DFT results

formula & symmetry & functional & result \\
\hline
silver nitrate & R-3c & r2SCAN & unit cell volume (hexagonal axes) 278.7 Å³; number of atoms in the cell 30 \\
wurtzite BP & P63mc & PBE & unit cell volume 47.01 Å³; number of atoms in the cell 4 \\
tin selenohypodiphosphate & P21/c & AM05 & unit cell volume (Z = 2) 508.8 Å³; volume per atom 25.44 Å³ \\
PbVCSn & P3m1 & PW91 & unit cell volume 85.44 Å³; number of atoms in the cell 4; volume per atom 21.36 Å³ \\
CdPb3S4 & Imma & r2SCAN & unit cell volume 809.1 Å³; number of atoms in the cell 32 \\
Ni2Na2B2O7 & Cc & PBE+U & unit cell volume (Z = 4) 638.6 Å³; volume per atom 12.28 Å³ \\
Ni5AuIn9 & P31m & PET-OMat-S (machine-learned potential) & unit cell volume 284.6 Å³; number of atoms in the cell 15 \\
VSTe & R-3m & rev-vdW-DF2 & unit cell volume (hexagonal axes) 381.7 Å³; number of formula units Z 6 \\
Pd2SiGe2 & Cm & PBEsol & unit cell volume (Z = 4) 347.0 Å³ \\
NaGeSi12C12H9 & P1 & HSEsol & unit cell volume (Z = 1) 404.6 Å³; volume per atom 11.56 Å³ \\
HgSrAsH & P3m1 & revTPSS & unit cell volume (4 atoms) 84.53 Å³ \\
Zn2SnSiN4 & Pc & PET-OMat-S (machine-learned potential) & unit cell volume (16 atoms) 194.7 Å³ \\
Co5Gd & P6/mmm & SevenNet-0 (machine-learned potential) & unit cell volume (6 atoms) 83.68 Å³ \\
BeNiFeSi2 & P3m1 & r2SCAN & unit cell volume 56.35 Å³; number of formula units Z 1 \\
Heusler Pd2LiSi & - & AM05 & unit cell volume 201.9 Å³; number of formula units Z 4 \\
Mo2WTaSe8 & Pmm2 & GFN1-xTB (tight binding) & unit cell volume 229.5 Å³; number of atoms in the cell 12 \\
CuMn2InSe4 & P42/nmc & PBE & unit cell volume 437.1 Å³; number of atoms in the cell 16 \\
SrCs2H2F2 & Pbam & r2SCAN+rVV10 & unit cell volume (14 atoms) 342.9 Å³ \\
Au2Ir & I4/mmm & optB88-vdW & unit cell volume 101.0 Å³; number of atoms in the cell 6 \\
Ge2BC2 & I4/mmm & PBEsol & unit cell volume (Z = 2) 118.5 Å³ \\
GaZn2Ag & R3m & PET-MAD-S 1.6 (machine-learned potential) & unit cell volume (hexagonal axes, 12 atoms) 189.2 Å³ \\
SnLi2I4 & C2/m & PBEsol & unit cell volume 458.7 Å³; number of atoms in the cell 14 \\
CuTi7C16O48 & P-1 & r2SCAN & unit cell volume (Z = 1) 826.6 Å³ \\
InB3As4 & P-43m & PBE & unit cell volume 139.7 Å³; number of formula units Z 1 \\